{"compound": "Pt₃C", "space_group": "Pnma", "method": "r2SCAN", "theoretical band gap [eV]": 0.00}
{"compound": "zinc-blende cadmium(II) selenide", "system": "temperature: 300", "experiment": "CdSe (hexagonal, P63mc): thermal conductivity 6.9 W/(m K) (single crystal, along c)", "method": "r2SCAN+rVV10", "lattice thermal conductivity along c at 300 K by the Boltzmann equation in r2SCAN [W/(m K)]": 7.08}